Computed values

compound; symmetry; functional; result
potassium lithium vanadium oxide (KLi4VO5); P-1; PBE+U; unit cell volume (Z = 2) 236.5 Å³
beryllium cadmium mercury telluride (BeCdHg3Te5); P1; DFT (PBEsol); conventional cell volume (10 atoms) 313.6 Å³
scandium vanadium silicide (ScV4Si3); Amm2; DFT (r2SCAN); cell volume (32 atoms) 457.6 Å³
Na2Zr4Au3 intermetallic; I4/mmm; r2SCAN+rVV10; "volume of the conventional unit cell 406.3 Å³; number of formula units Z 2; volume per atom 22.57 Å³"